Simulation summary

Compound  Space group  Functional  Mean atomic volume Vat (T = 300 K) [Å³/atom]  ρ(300 K) [g cm⁻³]  Static bulk modulus [GPa]  K(T = 0 K) [GPa]
CdZnTe2  P-4m2  r2SCAN+rVV10  31.44  5.72  47  46